Calculated properties

| crystal | symmetry | method | result |
|---|---|---|---|
| AgInC4N4 | P-43m, No. 215 | PET-OMat-S (machine-learned potential) | unit cell volume 264.4 Å³; number of formula units Z 1 |
| LiAg2Sb | Fm-3m, No. 225 | SevenNet-l3i5 (machine-learned potential) | unit cell volume (Z = 4) 312.2 Å³ |
| HfZrCN | P3m1, No. 156 | DFT-PBE | unit cell volume (4 atoms) 51.27 Å³ |
| Ti3W | Pm-3n, No. 223 | TM | unit cell volume (Z = 2) 131.8 Å³; volume per atom 16.47 Å³ |
| yttrium dialuminide (YAl2) | Fd-3m, No. 227 | DFT-PBE | unit cell volume (Z = 8) 488.2 Å³ |
| orthorhombic PtSi | Pnma | MACE-MPA-0 (machine-learned potential) | unit cell volume 121.4 Å³; number of formula units Z 4 |
| NaLi2BN2 | I4/mmm, No. 139 | DFT-PBEsol | unit cell volume (12 atoms) 124.7 Å³ |
| Na2AlBSe4 | I-4 | r2SCAN-L | unit cell volume (Z = 2) 364.8 Å³ |
| CsMgPdF5 | Imma, No. 74 | PBE0 | unit cell volume 531.5 Å³; number of atoms in the cell 32; volume per atom 16.61 Å³ |
| CaS3 | Aea2 | DFT (LDA) | unit cell volume 326.6 Å³; number of atoms in the cell 16; volume per atom 20.41 Å³ |
| BaZn2Si | R3m | r2SCAN+SOC | unit cell volume (hexagonal axes) 286.1 Å³; number of atoms in the cell 12; volume per atom 23.84 Å³ |
| Sr3As2S6 | P21/c | optB86b-vdW | unit cell volume (Z = 4) 1091 Å³ |
| SrCaPd2Si2 | P4mm, No. 99 | HSE12s+SOC | unit cell volume 131.4 Å³; number of formula units Z 1 |
| Sr3Cr2O8 | R-3m, No. 166 | B3LYP | unit cell volume (hexagonal axes) 558.9 Å³; number of formula units Z 3 |
| Tl2Pb2S3 | C2/m, No. 12 | rVV10 | unit cell volume 409.9 Å³; number of atoms in the cell 14 |
| BaAl2Po4 | I422, No. 97 | DFT-PBEsol | unit cell volume (14 atoms) 509.4 Å³ |
| Ag2ZnGeS4 | I-42m, No. 121 | DFT-r2SCAN | unit cell volume 343.0 Å³; number of formula units Z 2 |
| barium telluride (BaTe) | P63/mmc, No. 194 | r2SCAN+rVV10 | unit cell volume (8 atoms) 344.7 Å³ |
| TaPdGe | P4/nmm, No. 129 | PET-MAD-S 1.6 (machine-learned potential) | unit cell volume 100.2 Å³; number of formula units Z 2; volume per atom 16.70 Å³ |
| HfTa2C3 | C2/m | DFT-r2SCAN | unit cell volume 138.3 Å³; number of atoms in the cell 12 |
| MgGeSnS3 | P3m1 | PET-OMat-S (machine-learned potential) | unit cell volume 126.5 Å³; number of atoms in the cell 6 |
| Ba(IO3)2 | R3 | DFT-r2SCAN | unit cell volume (hexagonal axes, Z = 3) 534.9 Å³ |
| Fr2K2OCl2 | I4/mmm, No. 139 | DFT-HSE06 | unit cell volume 492.3 Å³; number of atoms in the cell 14; volume per atom 35.16 Å³ |
| ZrTiNi4Si4 | Cmmm, No. 65 | HISS | unit cell volume 258.8 Å³; number of formula units Z 2 |
| B2 YAg | - | PET-OMAD-S (machine-learned potential) | unit cell volume (Z = 1) 45.92 Å³ |
| NiSc2SiO6 | R-3, No. 148 | DFT-r2SCAN | unit cell volume (hexagonal axes, Z = 3) 294.2 Å³ |
| Mn3Ta2O8 | I41/a, No. 88 | optB86b-vdW | unit cell volume (104 atoms) 1236 Å³ |
| Ti5Al3C | P63/mcm, No. 193 | PET-OMAD-S (machine-learned potential) | unit cell volume (Z = 2) 267.7 Å³; volume per atom 14.87 Å³ |
| B2 CoGa | Pm-3m | DFT-PBEsol | unit cell volume 22.84 Å³; number of formula units Z 1; volume per atom 11.42 Å³ |
| NaLiPb2F6 | Fm-3m, No. 225 | r2SCAN+rVV10 | unit cell volume 494.0 Å³; number of formula units Z 4 |
| La2PdZnAs2O2 | P-4m2, No. 115 | DFT-r2SCAN | unit cell volume (Z = 1) 150.4 Å³ |
| Hf3ZrO8 | Amm2, No. 38 | PET-OMAD-S (machine-learned potential) | unit cell volume (24 atoms) 262.1 Å³; volume per atom 10.92 Å³ |